{"formula": "Sc6CSe5", "sg": "C2/m, no. 12", "xc": "DFT-r2SCAN", "maximum ρλ over the transport axes [×10⁻¹⁶ Ω m²]": 20.4}
{"formula": "Sc6SbSe2S3", "sg": "C2/m", "xc": "DFT-r2SCAN", "maximum ρλ over the transport axes [×10⁻¹⁶ Ω m²]": 35.4}